Al$_4$RuFe (space group Cmmm); PBEsol+DMFT; electronic specific heat coefficient 1.890 mJ/(mol K²)
InAuSr (space group Pnma); r²SCAN; 50 K vibrational entropy 28.2 J/(mol K); 100 K vibrational entropy 66.9 J/(mol K); 200 K vibrational entropy 114.6 J/(mol K); 298 K vibrational entropy 143.7 J/(mol K); 600 K vibrational entropy 195.6 J/(mol K); 1000 K vibrational entropy 233.7 J/(mol K)